BaAg2GeSeS3 in P1 / r2SCAN+rVV10 / volume of the unit cell: 192.5 Å³ / number of formula units Z: 1
Ag2MgGeS4 in I-42m, tetragonal / PET-OMat-S (machine-learned potential) / cell volume V: 366.2 Å³ / number of formula units Z: 2
Co3Ni in P4/nmm, tetragonal / DFT (PBEsol) / volume of the unit cell (Z = 2): 82.95 Å³
SnGe4Se5 in Cm / DFT-LDA / conventional cell volume: 449.6 Å³ / number of formula units Z: 2 / volume per atom: 22.48 Å³
GaKC2O6 in R-3, rhombohedral / DFT (r2SCAN) / volume of the conventional unit cell (hexagonal axes, 30 atoms): 357.1 Å³
copper gallium selenide in P4/mmm, tetragonal / DFT (PBEsol) / unit-cell volume: 71.51 Å³ / number of formula units Z: 1 / volume per atom: 17.88 Å³
CdLiNaO2 in P3m1, trigonal / DFT (r2SCAN) / unit cell volume: 61.80 Å³ / number of atoms in the cell: 5
BaNiSi2 in P21/m / PET-OMat-S (machine-learned potential) (remark: doubtful: this method may have relaxed the cell to another structure than the given one) / conventional cell volume (8 atoms): 164.0 Å³